Ca2MgPt2Ge3 (Cm) | DFT-r2SCAN | Pt 5d PDOS per atom integrated over occupied states: 9.1 | occupied Pt 5d band centre relative to EF: -3.76 eV | Ge 4s PDOS per atom integrated over occupied states: 1.6 | occupied Ge 4s band centre relative to EF: -8.69 eV | Ge 4p PDOS per atom integrated over occupied states: 3.2 | occupied Ge 4p band centre relative to EF: -3.24 eV
Pr3Ni6Ga2 (Im-3m) | DFT-r2SCAN | Pr 5d PDOS per atom integrated over occupied states: 2.5 | occupied Pr 5d band centre relative to EF: -2.41 eV | Ni 3d PDOS per atom integrated over occupied states: 8.9 | occupied Ni 3d band centre relative to EF: -1.92 eV | Ga 4s PDOS per atom integrated over occupied states: 1.2 | occupied Ga 4s band centre relative to EF: -7.16 eV
Cs2RbKV2O7 (C2/m) | DFT-r2SCAN | Cs 5p PDOS per atom integrated over occupied states: 5.9 | VBM-referenced center of mass of the occupied Cs 5p partial DOS: -6.17 eV | Rb 4p PDOS per atom integrated over occupied states: 6.0 | VBM-referenced center of mass of the occupied Rb 4p partial DOS: -9.04 eV | K 3p PDOS per atom integrated over occupied states: 6.0 | VBM-referenced center of mass of the occupied K 3p partial DOS: -11.51 eV
ScRu2SiC (Cmcm) | DFT-r2SCAN | Sc 3d PDOS per atom integrated over occupied states: 1.7 | occupied Sc 3d band centre relative to EF: -2.50 eV | Ru 4d PDOS per atom integrated over occupied states: 7.3 | occupied Ru 4d band centre relative to EF: -3.19 eV | Si 3p PDOS per atom integrated over occupied states: 2.8 | occupied Si 3p band centre relative to EF: -3.95 eV
BaTi4Te8 (R-3m) | r2SCAN+rVV10 | Ba 5p PDOS per atom integrated over occupied states: 6.0 | occupied Ba 5p band centre relative to EF: -14.34 eV | Ti 3d PDOS per atom integrated over occupied states: 2.8 | occupied Ti 3d band centre relative to EF: -2.31 eV | Te 5s PDOS per atom integrated over occupied states: 1.8 | occupied Te 5s band centre relative to EF: -11.33 eV
BaCdSbI (R-3m) | r2SCAN+rVV10 | Sb 5p PDOS per atom integrated over occupied states: 4.7 | VBM-referenced center of mass of the occupied Sb 5p partial DOS: -1.76 eV | I 5p PDOS per atom integrated over occupied states: 5.7 | VBM-referenced center of mass of the occupied I 5p partial DOS: -2.56 eV
FePt5 (Amm2) | DFT-r2SCAN | Fe 3d PDOS per atom integrated over occupied states: 6.4 | occupied Fe 3d band centre relative to EF: -3.83 eV | Pt 5d PDOS per atom integrated over occupied states: 9.0 | occupied Pt 5d band centre relative to EF: -3.46 eV
LiInUBr6 (P-31c) | r2SCAN+U | Br 4p PDOS per atom integrated over occupied states: 5.3 | VBM-referenced center of mass of the occupied Br 4p partial DOS: -2.55 eV
Sc2ZnGa2 (P4/mbm) | DFT-r2SCAN | Ga 4p PDOS per atom integrated over occupied states: 2.8 | occupied Ga 4p band centre relative to EF: -2.62 eV
La3Au4Ga7 (C2/m) | DFT-r2SCAN | Ga 4s PDOS per atom integrated over occupied states: 1.2 | occupied Ga 4s band centre relative to EF: -6.26 eV | Ga 4p PDOS per atom integrated over occupied states: 2.1 | occupied Ga 4p band centre relative to EF: -3.00 eV
Y4SbTe3 (Cmmm) | r2SCAN+rVV10 | Y 4d PDOS per atom integrated over occupied states: 2.2 | Sb 5s PDOS per atom integrated over occupied states: 1.5 | occupied Sb 5s band centre relative to EF: -10.21 eV | Sb 5p PDOS per atom integrated over occupied states: 3.9 | occupied Sb 5p band centre relative to EF: -3.25 eV | Te 5s PDOS per atom integrated over occupied states: 1.6
La2GaSb (Cmcm) | r2SCAN+rVV10 | La 5d PDOS per atom integrated over occupied states: 2.0 | La 4f PDOS per atom integrated over occupied states: 0.1 | occupied La 4f band centre relative to EF: -1.29 eV | Ga 4s PDOS per atom integrated over occupied states: 1.2 | occupied Ga 4s band centre relative to EF: -5.58 eV | Ga 4p PDOS per atom integrated over occupied states: 2.2